| compound | space group | case | theory | remark | result |
|---|---|---|---|---|---|
| orthorhombic Ce4 Cl4 O3 | #25 | - | r2SCAN+U shifted to the HSE06 gap | - | calculated blueshift of the absorption onset from the bandgap 0.36 eV; lowest photon energy with direct absorption coefficient α_dir ≥ 10 μm⁻¹ 1.67 eV; direct absorption coefficient at 589 nm 4.2 per μm; theoretical maximum power conversion efficiency of a 0.5 μm thick solar cell from direct absorption 22.1 % |
| beta-Ga2O3 | C2/m | O vacancy, site 4i at 0.16 0 0.61, in the growth that favours it most | r2SCAN with HSE06 band edges | further charges may be stable | E_form at the VBM (q = +2) -4.12 eV; E_form at the VBM (q = +1) -1.16 eV; E_form at the VBM (q = 0) 1.47 eV |
| tetragonal Hf1 Mg1 Pd4 Zn2 | #123 | - | r2SCAN | - | real permittivity ε′ at 633 nm -2.2; imaginary permittivity ε″ at 633 nm 13 |
| orthorhombic Ge1 Li4 Si1 Te6 | #25 | SL with (m, n) = (2, 2) | HSE06 | - | calculated energy band gap 0.68 eV |